First-principles data

At the PET-OMat-S (machine-learned potential) level, Ta$_3$Fe$_3$Co$_5$Sn in No. 8 shows a volume of the unit cell (Z = 2) of 314.3 Å³.

At the vdW-DF-cx level, ordered Cd$_{0.5}$Zn$_{0.5}$Se in No. 160 shows a volume of the unit cell (hexagonal axes) of 304.9 Å³ and a number of atoms in the cell of 12.

According to AM05, CoCu$_2$Sn$_2$ in No. 187 has a volume of the unit cell (Z = 1) of 78.80 Å³.

At the TM level, Sc$_2$ZnO$_4$ in No. 160 shows a volume of the unit cell (hexagonal axes) of 260.4 Å³ and a number of atoms in the cell of 21.

According to r2SCAN meta-GGA, V$_4$CrFe in No. 123 has a volume of the unit cell (6 atoms) of 75.60 Å³ and a volume per atom of 12.60 Å³.

According to DFT (PBEsol), SrAg$_2$GaSn in No. 44 has a volume of the unit cell of 227.2 Å³ and a number of atoms in the cell of 10.

According to SevenNet-0 (machine-learned potential), Fe$_3$Ni$_8$ in No. 12 has a volume of the unit cell of 242.9 Å³, a number of atoms in the cell of 22 and a volume per atom of 11.04 Å³.

At the WC level, Ga$_2$AlBN$_2$P$_2$ in No. 6 shows a volume of the unit cell (Z = 1) of 109.0 Å³.

According to r2SCAN meta-GGA, α-Cu$_3$V$_2$O$_8$ has a volume of the unit cell (Z = 1) of 155.3 Å³ and a volume per atom of 11.95 Å³.

According to DFT-LDA, SnZn3S4 in Pm (remark: doubtful: it relaxed to a cell whose proportions differ from the given one's by over 8%) has a volume of the unit cell (Z = 1) of 169.9 Å³.

At the r2SCAN meta-GGA level, ScZr$_3$N in No. 221 shows a volume of the unit cell of 95.30 Å³, a number of atoms in the cell of 5 and a volume per atom of 19.06 Å³.

At the DFT (PBEsol) level, dolerophanite (Cu$_2$O(SO$_4$)) shows a volume of the unit cell of 381.8 Å³, a number of atoms in the cell of 32 and a volume per atom of 11.93 Å³.